DFT results

formula & space group & case & theory & result \\
\hline
4H-silicon carbide & - & complex formed by a phosphorus atom occupying a carbon lattice site and a vanadium atom occupying a silicon lattice site & HSE & binding energy (P$_\text{C}$ (q = +1) + V$_\text{Si}$ (q = +1) -> (P$_\text{C}$-V$_\text{Si}$) (q = +2), positive means attraction) 0.28 eV; binding energy (P$_\text{C}$ (q = +1) + V$_\text{Si}$ (q = 0) -> (P$_\text{C}$-V$_\text{Si}$) (q = +1), positive means attraction) 0.70 eV; binding energy (P$_\text{C}$ (q = +1) + V$_\text{Si}$ (q = -1) -> (P$_\text{C}$-V$_\text{Si}$) (q = 0), positive means attraction) 1.15 eV \\
wurtzite ZnO & P63mc & Cu on Zn's site next to a vacancy of Zn & PBE0 & binding energy (Cu$_\text{Zn}$ (q = 0) + v$_\text{Zn}$ (q = +1) -> (Cu$_\text{Zn}$-v$_\text{Zn}$) (q = +1), positive means attraction) 0.37 eV; binding energy (Cu$_\text{Zn}$ (q = 0) + v$_\text{Zn}$ (q = 0) -> (Cu$_\text{Zn}$-v$_\text{Zn}$) (q = 0), positive means attraction) 0.34 eV; binding energy (Cu$_\text{Zn}$ (q = 0) + v$_\text{Zn}$ (q = -1) -> (Cu$_\text{Zn}$-v$_\text{Zn}$) (q = -1), positive means attraction) 0.34 eV; binding energy (Cu$_\text{Zn}$ (q = 0) + v$_\text{Zn}$ (q = -2) -> (Cu$_\text{Zn}$-v$_\text{Zn}$) (q = -2), positive means attraction) 0.27 eV \\